Computed values

Calculations on P63/mmc V2AlC(0001) on P-4m2 Ga2AsP(100) [zincblende (110)] with r2SCAN+rVV10 (remark: this method failed a lab check: work of separation) yield a W_sep of 3.20 J m⁻². With DFT (r2SCAN), we obtain for Ag2CoCr2S6 (space group No. 12) a ħω_p of 0.28 eV, a v_F,rms of 1.06 ×10⁵ m/s, a figure of merit ρ_0λ of 686 ×10⁻¹⁶ Ω m², a min. plasma freq. of 0.21 eV, a plasma frequency along the direction where it is highest of 0.36 eV and a ρλ product along the best axis of 430 ×10⁻¹⁶ Ω m². With DFT (r2SCAN), we obtain for Hf3Cu2 (space group No. 139) a rigidity modulus of 57.3 GPa, an elastic modulus (E) of 149 GPa, a Poisson ratio of 0.30, a mass density of 12.4 g/cm^3, a K of 125 GPa and an A_U of 0.44. Calculations on Ti2NbS6 (space group No. 12) with r2SCAN+rVV10 yield a Ti 3d projected DOS at the Fermi level (states/eV per Ti atom) of 0.63, a Nb 4d projected DOS at the Fermi level (states/eV per Nb atom) of 0.96 and a S 3p projected DOS at the Fermi level (states/eV per S atom) of 0.12. Calculations on Ba3Ga2NbO9 (space group P-3m1) with DFT (r2SCAN) yield a mean Bader atomic volume of barium of 20.5 Å³, a mean Bader atomic volume of gallium of 7.1 Å³, a mean Bader atomic volume of niobium of 8.8 Å³ and a mean Bader atomic volume of oxygen of 12.3 Å³. Calculations on a Mg2Ti3O2N3(001) slab (space group No. 139) with DFT (r2SCAN) yield an E_vac − E_F of 1.63 eV. Calculations on a Sn-on-Ba antisite (Sn_Ba) in Ba6SnNb4O18 (space group No. 166) (6c site at fractional coordinates (0, 0, 0.09), growth optimized for forming this defect) with r2SCAN with HSE06 band edges (remark: further charges may be stable) yield an energy of formation for net charge +2 with the electron chemical potential at the VBM of -3.46 eV, an energy of formation for net charge +1 with the electron chemical potential at the VBM of -1.42 eV and an energy of formation for net charge 0 with the electron chemical potential at the VBM of 0.27 eV. With r2SCAN with spin–orbit coupling, we obtain for n-type carriers in Cu(NH3)2Br (space group No. 15) a thermopower S with 1e+18 carriers/cm³ at 300 K of -407 uV/K, a thermopower S with 1e+19 carriers/cm³ at 300 K of -216 uV/K and a thermopower S with 1e+20 carriers/cm³ at 300 K of -70 uV/K.